Simulation summary

[TM] IrSi₂ in C2/m, no. 12: density of states within about 0.4 eV of the Fermi energy = 0.286 states/eV per atom
[DFT (r2SCAN)] Mg₃NF₃ in Pm-3m, no. 221, absolute temperature 300 K: lattice component of thermal conductivity (κl) = 19 W/m-K, isotope-pure lattice thermal conductivity (LTC) = 20 W/m-K, lattice thermal conductivity at a grain size of 100 nm = 12 W/m-K, lattice contribution to the thermal diffusivity = 6.2 mm²/s, volumetric specific heat at constant volume = 3.10 MJ/(m³ K), heat-capacity-weighted anharmonic linewidth-to-frequency ratio in percent = 1.6
[hybrid DFT (HSE06)] amorphous O₆₀La₂₀Al₂₀, gallium dopant on a lanthanum site, mean across sites (remark: this method failed its lab check; a learned potential made the glass; the carrier often lies away from the defect): E(+/0) - E_VBM = 0.89 eV, E_CBM - E(+/0) = 4.38 eV
[DFT (r2SCAN)] ZrNb₃ in Cmcm, no. 63: unscreened Drude plasma energy = 5.41 eV, minimum principal-axis bare plasma energy ħω_p,min = 5.28 eV, lowest plasmon energy = 12.57 eV, localized surface plasmon resonance quality factor −ε1/ε2 at 633 nm = 0.50, solar energy absorption of an opaque layer = 31 %, visible light transmittance of a 10 nm film = 27 %
[DFT (r2SCAN)] ZrRuPtIn in I-4m2, no. 119: density of states at the Fermi energy = 0.25 per eV per atom
[r²SCAN+U] CoSnTa2O8 in Cmmm: formation energy = -2.6 eV per atom
[r²SCAN+rVV10] Sr₂CaGeN in P4/mmm, no. 123: C11 = 98.7 GPa, C12 = 18.5 GPa, C13 = 32.7 GPa, C33 = 108 GPa, C44 = 40.3 GPa, C66 = 29.7 GPa
[MS0] Ge2Si in P3m1: calculated direct band gap = 1.258 eV
[DFT (r2SCAN)] Tb2Co7B3 in P6/mmm: net moment of the non-4f electrons = 5.63 μB per formula unit, magnetization μ₀M without 4f moments = 0.47 T
[r²SCAN and r²SCAN+rVV10] LiTlHPO₃ in C2, no. 5: highest LO frequency of the IR-active modes = 2353 cm⁻¹
[LAK] YbPO4 in I41/amd (remark: in its own antiferromagnetic order): net magnetic moment μ = 0.0 μB per atom
[HSE06+SOC] AgInTeS in Cc, no. 9: undoped Seebeck coefficient at 600 K = -665 uV/K, undoped Seebeck coefficient at 900 K = -472 uV/K
[r²SCAN+rVV10] RbGeBr3 in Pna21: square root of the per-axis mean-square displacement (MSD) of Rb at 298 K = 0.212 Å, square root of the per-axis mean-square displacement (MSD) of Ge at 298 K = 0.158 Å, square root of the per-axis mean-square displacement (MSD) of Br at 298 K = 0.201 Å
[hybrid DFT (HSE06)] CsMgH₃ in R-3m, no. 166, interstitial lithium (remark: further charges may be stable): E(+/0) - E_VBM = 3.59 eV, E_CBM - E(+/0) = 0.09 eV
[r²SCAN+rVV10 with HSE06 band edges] rhombohedral Al₂O₃ (01-12) on SiO₂ (001) [P4₁2₁2]: valence band lineup (Al₂O₃ measured from SiO₂) = 0.513 eV, conduction band lineup (Al₂O₃ measured from SiO₂) = 1.15 eV
[DFT (r2SCAN)] Cu₂NbO₄F in C2, no. 5: density = 5.00 g/cm^3, energy relative to competing phases = 39 meV per atom, cohesive energy (E_coh) = 5.20 eV per atom
[DFT (r2SCAN)] Sc(H₂PO₄)₃ in R3c, no. 161: effective e33 along the optimum direction = 0.49 C/m2, largest longitudinal piezoelectric modulus d = 7.7 pC/N, max. piezo charge constant d (shear mode) = 8.8 pC/N, absolute hydrostatic piezoelectric constant dh = 1.7 pC/N, longitudinal piezoelectric g constant maximised over direction = 162 mV m/N, maximum thickness-mode electromechanical coupling coefficient k_t² = 5.3 %
[DFT (r2SCAN)] Th2N2Se in P-3m1: distance between the nearest thorium and nitrogen atoms = 2.37 Å, distance between the nearest thorium and selenium atoms = 3.16 Å
[r²SCAN+rVV10] amorphous As23Se61Te16 (remark: a learned potential made the glass): average Born effective charge of As = 1.81 e, average Born effective charge of Se = -0.87 e, average Born effective charge of Te = 0.77 e
[DFT (r2SCAN)] In₂Ga₂GeO₅N₂ in P6₃mc, no. 186: formation energy = -1.4 eV per atom
[r²SCAN+rVV10] TlCuPu2Se4 in Cmcm: largest local spin moment inside an integration sphere = 4.80 Bohr magnetons
[r²SCAN with HSE06 band edges] MgZn₃S₄ in P-43m, no. 215, zinc vacancy (remark: further charges may be stable): E(3+/2+) - E_VBM = 0.20 eV, E_CBM - E(3+/2+) = 3.37 eV, E(2+/0) - E_VBM = 0.63 eV, E_CBM - E(2+/0) = 2.94 eV, E(-/2-) - E_VBM = 1.56 eV, E_CBM - E(-/2-) = 2.00 eV
[DFT (r2SCAN)] TiRh₂Ir in P4/mmm, no. 123 (remark: metallic, and in good metals electrons carry most of the heat): B/G = 1.75, speed of longitudinal sound waves = 6.06 km s⁻¹, shear-wave speed cs = 3.45 km s⁻¹, Debye-averaged speed of sound = 3.83 km s⁻¹, ΘD = 473 K, minimum lattice contribution to the thermal conductivity = 1.2 W/m-K
[DFT (r2SCAN)] La₃MoO₆ in C2, no. 5: net magnetic moment μ = 0.0 μB per atom
[DFT (r2SCAN)] Ti4MoC5 in R-3m: mean Bader charge on titanium atoms = 1.80 e, mean Bader charge on molybdenum atoms = 1.54 e, mean Bader charge on carbon atoms = -1.74 e
[r²SCAN and r²SCAN+rVV10] CdBr2 in R-3m: highest LO frequency of the IR-active modes = 185 cm⁻¹
[DFT (r2SCAN)] Ag on an In₂AsP (001) substrate: interfacial energy = 0.710 J m-2
[DFT (r2SCAN)] Nb₂S₃ in P2₁/m, no. 11: density = 5.14 g/cm^3, energy relative to competing phases = 80 meV per atom, cohesive energy (E_coh) = 5.61 eV per atom, electronic DOS g(EF) = 0.43 per eV per atom [measured: Nb2S3 (phase not stated): density 5.9 g/cm³ (pycnometry)]
[DFT (r2SCAN)] ThFe2As2 in I4/mmm, no spin: volume = 17 Å^3/atom
[hybrid DFT (HSE06)] Y₂PdAg in P4/mmm, no. 123: frequency of the lowest Γ-point optical mode (negative values denote imaginary frequencies) = 81.16 cm⁻¹
[hybrid DFT (HSE06)] LaRu2AlO6 in Pmn21 (remark: doubtful: the average over energy may be far from the value at the Fermi level itself, and can even change the other way): density of states within about 0.4 eV of the Fermi energy = 0.183 states/eV per atom
[r²SCAN+rVV10] Ba₃Zn₂Sb₂As₂ in C2/m, no. 12: real part of the relative permittivity at 633 nm = 16, imaginary part of the dielectric constant at a wavelength of 633 nm = 5.2